Simulation summary

When Ba4AlSi3 (#25) is calculated with revTPSS, the unit cell volume is 260.6 Å³ and the number of formula units Z is 1.

We ran PBEsol on Zr4N5 (C2/m) and found that its volume of the unit cell (18 atoms) is 233.1 Å³ and its volume per atom is 12.95 Å³.

When LuMg5Pd3Zn3 (#44) is calculated with r²SCAN, the unit cell volume (Z = 2) is 411.9 Å³ and the volume per atom is 17.16 Å³.

We ran r2SCAN+D4 on Ra6SbAs2 (#12) and found that its unit-cell volume is 1081 Å³ and its number of formula units Z is 2.